Calculations on substitutional cadmium on the gallium site in CrPt$_{6}$Ga (P4/mmm) (site fraction 1/4) with r²SCAN yield a density of states within about 0.4 eV of the Fermi energy of 0.895 states/eV per atom, a spin polarization near E$_{F}$ of 38.12 %, a total spin moment m$_{s}$ of the cell of 11.23 μB and a highest spin magnetic moment among all atomic sites of 3.195 μB.
With r²SCAN, we obtain for VFePtPd (I-4m2) (remark: doubtful) a density of states within about 0.4 eV of the Fermi energy of 0.715 states/eV per atom, a spin polarization near E$_{F}$ of -61.38 % and a highest spin magnetic moment among all atomic sites of 3.117 μB.
With GGA-PBEsol, we obtain for a neutral vacancy on the platinum sublattice (site 5 of 5) in Y$_{2}$Pt$_{8}$P (Cm) (33 atoms/cell) a density of states within about 0.4 eV of the Fermi energy of 0.477 states/eV per atom.
Calculations on HfFePt$_{2}$ (P4/mmm) with GGA-PBEsol (remark: doubtful: it relaxed to a cell whose proportions differ from the given one's by over 8%) yield a density of states within about 0.4 eV of the Fermi energy of 0.588 states/eV per atom, a spin polarization near E$_{F}$ of -82.48 %, a maximum zone-centre vibrational frequency of the computational cell of 210.1 cm-1 and a highest spin magnetic moment among all atomic sites of 2.100 μB.
Calculations on Ta substituting for Nb (site 1 of 2) in Nb4W5Mo (P4/mmm) (6.25% Ta) with r²SCAN yield a density of states within about 0.4 eV of the Fermi energy of 0.556 states/eV per atom.
Calculations on a neutral W vacancy (site 3 of 3) in VWN2 (P3m1) (48-atom cell) with GGA-PBEsol yield a density of states within about 0.4 eV of the Fermi energy of 0.356 states/eV per atom.
With DFT-LDA, we obtain for substitutional silicon on the aluminum site in Zr$_{5}$AlSb$_{3}$ (P6$_{3}$/mcm) (site fraction 1/4) a density of states within about 0.4 eV of the Fermi energy of 0.470 states/eV per atom.
With GGA-PBEsol, we obtain for Al substituting for Zn (site 2 of 5) in TiAg3Zn12 (P4/mmm) (4.17% Al) a density of states within about 0.4 eV of the Fermi energy of 0.320 states/eV per atom.
Calculations on W4PtCuAl10 (I4/mmm) with BLYP yield a density of states within about 0.4 eV of the Fermi energy of 0.359 states/eV per atom.
With GGA-PBEsol, we obtain for NbIrZn (P-62m) a density of states within about 0.4 eV of the Fermi energy of 0.732 states/eV per atom.
With GGA-PBEsol, we obtain for a neutral Cr-on-Mo antisite in MoCrC (P3m1) (27-atom cell) a density of states within about 0.4 eV of the Fermi energy of 0.742 states/eV per atom.
With TM, we obtain for substitutional rhodium on the cobalt site in HfCo$_{2}$B$_{2}$ (I4/mmm) (dopant: Rh, 10%) a density of states within about 0.4 eV of the Fermi energy of 0.422 states/eV per atom.